According to r²SCAN, monoclinic Si₂ZnZr₂ (C2/m, monoclinic) has a formation energy per atom of -0.74 eV per atom.
According to DD-r2SCANH, a mercury dopant on a silver site (HgAg) in tetragonal AgLiO₄S (I-4, tetragonal) (1-in-5 replacement) has a theoretical energy separation between the highest filled and lowest empty states of 3.392 eV, a M_tot per cell of 1 μ_B and a highest spin magnetic moment among all atomic sites of 0.518 μ_B.